Calculated properties

According to r2SCAN+U+rVV10, CoI12NaY6 [R-3] has a ΔE_f of -1.4 eV per atom.
According to r2SCAN, CaH2MgN2 [P3m1] has a ΔE_f of -0.7 eV per atom.
At the r2SCAN level, Ga2H6KNa [P-31c] shows a ΔE_f of -0.2 eV per atom.
At the r2SCAN+rVV10 level, Na2S3Th [P63/mmc] shows a ΔE_f of -1.5 eV per atom.
At the PET-MAD-S 1.6 (machine-learned potential) level, C3Ti2Zr [P-3m1] shows a ΔE_f of -1.0 eV per atom.
When Ag2CrO4 (Pnma) is measured, the formation enthalpy is -712.1 kJ/mol (298 K). According to r2SCAN+rVV10, Ag2CrO4 [Fddd] has a ΔE_f of -1.2 eV per atom.
At the r2SCAN level, Fe4La3NaO12 [I4/mmm] shows a ΔE_f of -2.5 eV per atom.
At the TPSS level, AgMo [Cmme] (remark: doubtful: it includes the strain energy of another functional's geometry) shows a ΔE_f of 0.3 eV per atom.
According to r2SCAN, Cu3O4Sr [Cmmm] has a ΔE_f of -1.3 eV per atom.
According to PBEsol, In2N5Sc3 [Immm] has a ΔE_f of -1.2 eV per atom.
At the r2SCAN level, Rb2CdO2 [Pbcn] shows a ΔE_f of -1.2 eV per atom.
According to r2SCAN+U, BaCo2(PO4)2 [R-3] has a ΔE_f of -2.5 eV per atom.
According to r2SCAN+rVV10, LiAuF4 (lithium tetrafluoroaurate) [P42/m] has a ΔE_f of -1.9 eV per atom.
At the r2SCAN+D4 level, ClIO4 [C2/c] shows a ΔE_f of 0.1 eV per atom.
At the r2SCAN+rVV10 level, BFeY [P4/nmm] shows a ΔE_f of -0.3 eV per atom.
According to r2SCAN, Ta2WH2 [Imm2] has a ΔE_f of -0.1 eV per atom.
At the r2SCAN+rVV10 level, Tl(IO3)3 (thallium(III) iodate) [R-3] shows a ΔE_f of -0.4 eV per atom.
According to r2SCAN, PRhZr [Pnma] has a ΔE_f of -1.4 eV per atom.
At the r2SCAN level, AsLiPt [P213] shows a ΔE_f of -0.5 eV per atom.
At the r2SCAN level, YTe (yttrium monotelluride) [P63/mmc] shows a ΔE_f of -1.6 eV per atom.
At the PBEsol level, BNbV [P3m1] shows a ΔE_f of -0.2 eV per atom.
At the r2SCAN level, Nb13Pt3 [Fm-3] shows a ΔE_f of -0.4 eV per atom.
According to r2SCAN, MgTe3Zn2 [I-4m2] (remark: doubtful: it includes the strain energy of another functional's geometry) has a ΔE_f of -0.7 eV per atom.
Experimentally, LiFePO4 (triphylite, Pnma) has a formation enthalpy of -1616 kJ/mol, or -2.393 eV/atom (298 K). At the PBE+U level, LiFePO4 (lithium iron phosphate) [Cmcm] shows a ΔE_f of -2.4 eV per atom.